Calculated properties

cubic BaPdPb (P2₁3, cubic); r2SCAN+rVV10; volume of the conventional unit cell: 377.5 Å³; number of formula units Z: 4